Calculated properties

r2SCAN+rVV10 run on Nd2Pd3Sb4 (space group P4mm) finished: unit cell volume (9 atoms) = 209.2 Å³, volume per atom = 23.24 Å³
PBEsol run on monoclinic CoCuNi2 (space group No. 10) finished: volume of the unit cell = 42.40 Å³, number of formula units Z = 1, volume per atom = 10.60 Å³
r²SCAN run on Sr2MnAlAsO3 (space group P4/nmm) finished: cell volume V (Z = 2) = 242.7 Å³, volume per atom = 15.17 Å³
r²SCAN run on orthorhombic AuLaSSrTe2 (space group No. 63) finished: cell volume = 706.4 Å³, number of formula units Z = 4
MACE-MPA-0 (machine-learned potential) run on trigonal Ge4Se7Te (space group No. 156) finished: conventional cell volume = 298.3 Å³, number of formula units Z = 1
r²SCAN run on trigonal CaGaO6Te (space group No. 163) finished: unit-cell volume (Z = 2) = 229.0 Å³
PBEsol run on InGaPSb (space group Pmm2) finished: volume of the conventional unit cell = 107.4 Å³, number of atoms in the cell = 4
r²SCAN run on rhombohedral Mo2Ta5 (space group No. 166) finished: volume of the unit cell (hexagonal axes) = 363.5 Å³, number of formula units Z = 3